Computed values

* Ca2La2RhPt2 (C2/m): r2SCAN meta-GGA ε2 at 0.5 eV excluding the intraband (Drude) term 44, ε2 at 0.75 eV excluding the intraband (Drude) term 36, ε2 at 1 eV excluding the intraband (Drude) term 26, ε2 at 1.25 eV excluding the intraband (Drude) term 18, ε2 at 1.5 eV excluding the intraband (Drude) term 17, ε2 at 2 eV excluding the intraband (Drude) term 15
* lanthanum oxyselenide (La2O2Se) (P-3m1, #164), holes in the valence band: r2SCAN with spin–orbit coupling Seebeck coefficient (1e+18 cm⁻³ doping, 600 K) 623 μV/K, Seebeck coefficient (1e+19 cm⁻³ doping, 600 K) 426 μV/K, Seebeck coefficient (1e+20 cm⁻³ doping, 600 K) 236 μV/K, Seebeck coefficient (1e+21 cm⁻³ doping, 600 K) 93 μV/K
* tetragonal tin monoxide: MS2 theoretical Eg 0.00 eV [measured: band gap 0.7 eV (indirect, optical absorption)]
* HgCdS2 (P-4m2): r2SCAN+rVV10 ΔHf -0.49 eV atom⁻¹
* CoCuSn (I4mm, #107), at 8 GPa: r2SCAN meta-GGA average DOS within approximately ±0.2 eV of the Fermi level 0.559 states/eV per atom, Fermi velocity averaged over the Fermi surface 4.261 10⁵ m/s, electron spin polarization in an energy window around EF -33.60 %, largest atomic spin magnetic moment 0.932 μ_B
* Co6Al5Ge (Cmmm), (010) surface, 18.0 Å film: DFT (PBEsol) surface energy per unit area 2.12 J m⁻²
* ordered W0.5Mo0.5Se1.5S0.5 (P-6m2, #187), holes in the valence band: r2SCAN with spin–orbit coupling (remark: The undoped crystal's own electrons and holes change the coefficient by 10 μV/K or more up to 10¹⁸ per cm³ at 600 K and up to 10¹⁹ at 900 K, and the second set's often at heavier doping and lower temperature too. Those values, of which some even have their sign reversed, hang on the gap, and on giving electrons and holes the same relaxation time. r2SCAN usually makes a gap too narrow. HSE06 gives these bands a gap of 0.79 eV) Seebeck coefficient (1e+18 cm⁻³ doping, 300 K) 454 μV/K, Seebeck coefficient (1e+19 cm⁻³ doping, 300 K) 261 μV/K, Seebeck coefficient (1e+20 cm⁻³ doping, 300 K) 107 μV/K, Seebeck coefficient (1e+21 cm⁻³ doping, 300 K) 35 μV/K
* RbYS2 (R-3m, #166), P dopant on a S site: r2SCAN+rVV10 with HSE06 band edges full width at half maximum of the emission band at 300 K for electron capture at charge 0 0.42 eV
* wurtzite indium arsenide, +0.8% uniaxial strain along [0001]: rev-vdW-DF2 lowest zone-centre optic mode frequency (negative when imaginary) 46.01 cm-1
* NbRh (Pmma, #51): HSE06 hybrid DFT average DOS within approximately ±0.4 eV of the Fermi level 0.698 states/eV per atom
* Zr5Sn3B (P63/mcm), (0001) surface, ending in Zr3Sn3 over Zr2B and, on the other side, ending in Zr2B over Zr3Sn3: r2SCAN meta-GGA surface energy averaged over both terminations 1.71 J m⁻², mean surface stress (fxx + fyy)/2 (tension positive) 0.9 N/m
* Ba2CaCuSb2F14 (C2/c, #15): r2SCAN meta-GGA density of states effective mass for electrons 19 m₀, effective DOS Nc (T = 300 K) 2.1e+21 cm⁻³, spacing of the two lowest conduction bands in the spin channel of the CBM 0.00 eV, energy distance to the bottom of the conduction band of opposite spin 2.92 eV, effective mass of a hole (m*h) 7.5 m₀, density of states effective mass of holes 6.6 m₀